{"formula": "orthorhombic Li2CoCl4", "sg": "Cmmm", "xc": "PBEsol+U", "remark": "other calculations of this phase find no net moment", "total spin moment [μB/formula unit]": 3.00}
{"formula": "Pb13TcS14", "sg": "R-3", "xc": "r2SCAN+rVV10", "remark": "the magnetic order is undecided", "total spin moment [μB/formula unit]": 2.21}
{"formula": "SrNiPdBi2", "sg": "P4/nmm", "xc": "r2SCAN+rVV10", "total spin moment [μB/formula unit]": 0.00}
{"formula": "tetragonal LiHf3Rh4", "sg": "P4/mmm", "xc": "r²SCAN", "total spin moment [μB/formula unit]": 0.00}
{"formula": "tetragonal Ti5Co4Cu", "sg": "P4/mmm", "xc": "r²SCAN", "total spin moment [μB/formula unit]": 2.6}
{"formula": "monoclinic BiHgO2Cl", "sg": "P21/m", "xc": "r2SCAN+rVV10", "total spin moment [μB/formula unit]": 0.00}
{"formula": "orthorhombic PbPtO2", "sg": "Imma", "xc": "r²SCAN", "total spin moment [μB/formula unit]": 0.00}
{"formula": "monoclinic LuMgO(BO3)", "sg": "C2/m", "xc": "GGA-PBE", "total spin moment [μB/formula unit]": 0.00}
{"formula": "orthorhombic KRb3Ni2O4", "sg": "Amm2", "xc": "mBJ", "remark": "another spin order may be lower", "total spin moment [μB/formula unit]": 4.0}
{"formula": "triclinic Ag16In8B8OS31", "sg": "P1", "xc": "HSE", "total spin moment [μB/formula unit]": 0.00}
{"formula": "ZrW2Cr3N6", "sg": "P312", "xc": "LDA", "remark": "another spin order may be lower", "total spin moment [μB/formula unit]": 0.65}
{"formula": "rhombohedral AlCr3VSe8", "sg": "R3m", "xc": "r²SCAN", "total spin moment [μB/formula unit]": 10.00}
{"formula": "rhombohedral Zr2TiSb3", "sg": "R-3m", "xc": "r2SCAN+rVV10", "total spin moment [μB/formula unit]": 0.00}
{"formula": "tetragonal V3Co2PN", "sg": "P4/mmm", "xc": "r²SCAN", "total spin moment [μB/formula unit]": 3.7}
{"formula": "LiZrCoSi", "sg": "P42/mmc", "xc": "GGA-PBEsol", "total spin moment [μB/formula unit]": 0.39}
{"formula": "rhombohedral PbFe2SnO6", "sg": "R3", "xc": "TPSS", "total spin moment [μB/formula unit]": 0.00}